Task: estimate the vdW-DF-cx result for Pb2TaS2 (lead tantalum sulfide) (space group R-3m).
Answer: calculated electronic band gap 0.00 eV

Task: estimate the r²SCAN result for CuMnF6 (copper manganese fluoride) (space group P-1).
Answer: calculated electronic band gap 0.41 eV

In experiments on GaAs (F-43m), the band gap is 1.42 eV (300 K).
Q: What does GW (G₀W₀@PBE) give for zinc-blende GaAs (space group F-43m)?
A: The calculated electronic band gap is 0.99 eV.

In experiments on CaTiO3 (Pnma), the band gap is 3.6 eV (approximate).
Task: estimate the BLYP result for calcium titanium trioxide (space group R3m).
Answer: calculated electronic band gap 2.42 eV

Task: estimate the r²SCAN result for LaFe4P2 (lanthanum iron phosphide) (space group P4_2/mnm).
Answer: calculated electronic band gap 0.00 eV

Task: estimate the HSE06 result for potassium aluminium tetrafluoride (space group P4/mbm).
Answer: calculated electronic band gap 9.54 eV

Task: estimate the HSE06@PBE result for zinc silicon nitride (space group P3m1) (under 3 GPa).
Answer: calculated electronic band gap 2.33 eV

Experiment gives InSe (R3m) a band gap of 1.29 eV (γ).
Task: estimate the GLLB-SC result for gamma-indium(II) selenide.
Answer: calculated electronic band gap 1.01 eV

Task: estimate the r²SCAN result for Li2IrPt (space group Imm2).
Answer: calculated electronic band gap 0.00 eV

In experiments on NaBr (Fm-3m), the band gap is 7.5 eV (NaCl structure, approximate value).
Task: estimate the GW (G₀W₀@PBE) result for rock-salt sodium bromide.
Answer: calculated electronic band gap 6.58 eV

Experiment gives unstrained ZnS (β, F-43m) a band gap of 3.54 eV (300 K).
Task: estimate the GGA-PBEsol result for zinc-blende ZnS (+2% [111] uniaxial strain).
Answer: calculated electronic band gap 1.98 eV

Task: estimate the r²SCAN+U result for CsRbCo2O4 (cesium rubidium cobalt oxide) (space group I-4).
Answer: calculated electronic band gap 1.30 eV

Task: estimate the HSE06 result for calcium imide (space group P4/nmm).
Answer: calculated electronic band gap 3.23 eV

Q: What does GGA-PBE give for MnNbS4 (manganese niobium sulfide) (space group Amm2) (+0.8% isotropic strain within the (100) plane)?
A: The calculated electronic band gap is 0.00 eV.

Q: What does GGA-PBE give for RuPd intermetallic (space group P4/mmm)?
A: The calculated electronic band gap is 0.00 eV.

Experimentally, TlAsTe2 (amorphous) has an optical gap of 0.62 eV (300 K).
Q: What does r²SCAN+rVV10 give for TlAsTe2 (space group R-3m)?
A: The calculated electronic band gap is 0.29 eV.